First-principles data

We ran G0W0@r2SCAN, before the exciton on orthorhombic Mg₂BeSi₃N₆ in Pna2₁ and found that its computed G₀W₀ quasiparticle gap (excitonic effects neglected) is 6.77 eV.

We ran G0W0@r2SCAN, before the exciton on monoclinic Zn₃Ta₂O₈ in C2/c and found that its computed G₀W₀ quasiparticle gap (excitonic effects neglected) is 5.80 eV.